First-principles data

Compound & Symmetry & Functional & Theoretical min. direct gap [eV] & Theoretical SOC-corrected band gap [eV] \\
\hline
GaAlSe2 & I4/mcm & HSE & 0.68 & 0.58 \\